{"formula": "WRh3", "sg": "P63/mmc", "case": "Cu substituting for W, 1 in 6", "xc": "PBEsol+DMFT", "largest lasting moment of a d shell in the paramagnet [μB]": 0.092, "largest instantaneous moment of a d shell [μB]": 1.278}
{"formula": "tetragonal Co2RuMgC", "sg": "P4/mmm", "case": "biaxially strained by +1.5% in the (001) plane", "xc": "PBEsol+DMFT", "largest lasting moment of a d shell in the paramagnet [μB]": 0.618, "largest instantaneous moment of a d shell [μB]": 1.506, "mass enhancement of the quasiparticles": 2.093}
{"formula": "LiYNiSn", "sg": "F-43m", "xc": "PBEsol+DMFT", "largest lasting moment of a d shell in the paramagnet [μB]": 0.022, "largest instantaneous moment of a d shell [μB]": 0.982}
{"formula": "trigonal PtSnTiS6", "sg": "P3m1", "xc": "PBEsol+DMFT", "largest lasting moment of a d shell in the paramagnet [μB]": 0.000, "largest instantaneous moment of a d shell [μB]": 1.425}
{"formula": "trigonal SnAl2Fe3", "sg": "P-3m1", "xc": "PBEsol+DMFT", "largest lasting moment of a d shell in the paramagnet [μB]": 0.458, "largest instantaneous moment of a d shell [μB]": 1.700, "mass enhancement of the quasiparticles": 1.568}
{"formula": "IrCuO4", "sg": "I41md", "case": "neutral Ir vacancy, 24-atom cell", "xc": "PBEsol+DMFT", "largest lasting moment of a d shell in the paramagnet [μB]": 0.072, "largest instantaneous moment of a d shell [μB]": 0.859}
{"formula": "monoclinic Cu2Ag2Co3", "sg": "Cm", "case": "P = 15 GPa", "xc": "PBEsol+DMFT", "largest lasting moment of a d shell in the paramagnet [μB]": 1.008, "largest instantaneous moment of a d shell [μB]": 1.629, "mass enhancement of the quasiparticles": 2.694}
{"formula": "monoclinic VSb4", "sg": "C2/c", "xc": "PBEsol+DMFT", "largest lasting moment of a d shell in the paramagnet [μB]": 1.393, "largest instantaneous moment of a d shell [μB]": 2.350, "mass enhancement of the quasiparticles": 2.633}
{"formula": "tetragonal PtCo4Ir3(110) slab", "sg": "P4mm", "case": "thickness t = 3.7 Å", "xc": "PBEsol+DMFT", "largest lasting moment of a d shell in the paramagnet [μB]": 1.590, "largest instantaneous moment of a d shell [μB]": 1.877, "mass enhancement of the quasiparticles": 3.230}
{"formula": "NbTaW2Si2", "sg": "Fmm2", "case": "on the lattice of HfTaW2Si2", "xc": "PBEsol+DMFT", "largest lasting moment of a d shell in the paramagnet [μB]": 0.129, "largest instantaneous moment of a d shell [μB]": 1.722, "mass enhancement of the quasiparticles": 1.027}
{"formula": "rhombohedral AlCoBa2", "sg": "R3m", "xc": "PBEsol+DMFT", "largest lasting moment of a d shell in the paramagnet [μB]": 0.220, "largest instantaneous moment of a d shell [μB]": 1.382, "mass enhancement of the quasiparticles": 1.195}
{"formula": "monoclinic MoTa3", "sg": "P2_1/m", "xc": "PBEsol+DMFT", "largest lasting moment of a d shell in the paramagnet [μB]": 0.069, "largest instantaneous moment of a d shell [μB]": 1.713, "mass enhancement of the quasiparticles": 1.018}
{"formula": "tetragonal FeRhSr2Ge2", "sg": "P-4m2", "xc": "PBEsol+DMFT", "largest lasting moment of a d shell in the paramagnet [μB]": 0.574, "largest instantaneous moment of a d shell [μB]": 1.864, "mass enhancement of the quasiparticles": 1.314}
{"formula": "orthorhombic Ag3Ni2Co3", "sg": "Cmmm", "xc": "PBEsol+DMFT", "largest lasting moment of a d shell in the paramagnet [μB]": 1.599, "largest instantaneous moment of a d shell [μB]": 1.840}
{"formula": "cubic Ni3FeS4", "sg": "P-43m", "case": "biaxially strained by +2% in the (001) plane", "xc": "PBEsol+DMFT", "largest lasting moment of a d shell in the paramagnet [μB]": 0.661, "largest instantaneous moment of a d shell [μB]": 1.906, "mass enhancement of the quasiparticles": 1.589}
{"formula": "tetragonal RhFe4Ti5", "sg": "P4/mmm", "xc": "PBEsol+DMFT", "largest lasting moment of a d shell in the paramagnet [μB]": 0.372, "largest instantaneous moment of a d shell [μB]": 1.725, "mass enhancement of the quasiparticles": 1.416}
{"formula": "hexagonal Rh3Ru4(0001) slab", "sg": "P6_3/m", "case": "thickness t = 4.3 Å", "xc": "PBEsol+DMFT", "largest lasting moment of a d shell in the paramagnet [μB]": 0.209, "largest instantaneous moment of a d shell [μB]": 1.653, "mass enhancement of the quasiparticles": 1.290}
{"formula": "monoclinic CoAuNa2O4", "sg": "Cm", "case": "biaxially strained by -0.75% in the (100) plane", "xc": "PBEsol+DMFT", "largest lasting moment of a d shell in the paramagnet [μB]": 2.009, "largest instantaneous moment of a d shell [μB]": 2.180}
{"formula": "orthorhombic SnS", "sg": "Pnma", "case": "Pd incorporated on the Sn sublattice (Pd_Sn), site fraction 1/16", "xc": "PBEsol+DMFT", "largest lasting moment of a d shell in the paramagnet [μB]": 0.052, "largest instantaneous moment of a d shell [μB]": 0.759}
{"formula": "YMo2Si2C", "sg": "P4/mmm", "case": "Ge substituting for Si, 1 in 16", "xc": "PBEsol+DMFT", "largest lasting moment of a d shell in the paramagnet [μB]": 0.117, "largest instantaneous moment of a d shell [μB]": 1.717}
{"formula": "Ni2InAuSn2", "sg": "P-4m2", "case": "on the lattice of Cu2InAuSn2", "xc": "PBEsol+DMFT", "largest lasting moment of a d shell in the paramagnet [μB]": 0.056, "largest instantaneous moment of a d shell [μB]": 0.967, "mass enhancement of the quasiparticles": 1.215}
{"formula": "monoclinic Ni7Pt3Fe2", "sg": "C2/m", "xc": "PBEsol+DMFT", "largest lasting moment of a d shell in the paramagnet [μB]": 2.725, "largest instantaneous moment of a d shell [μB]": 2.909}
{"formula": "orthorhombic MoC", "sg": "Cmcm", "case": "P = 4 GPa", "xc": "PBEsol+DMFT", "largest lasting moment of a d shell in the paramagnet [μB]": 0.051, "largest instantaneous moment of a d shell [μB]": 1.720, "mass enhancement of the quasiparticles": 1.076}
{"formula": "MnSn2", "sg": "P4/mmm", "xc": "PBEsol+DMFT", "remark": "not the ground state", "largest lasting moment of a d shell in the paramagnet [μB]": 2.739, "largest instantaneous moment of a d shell [μB]": 3.077}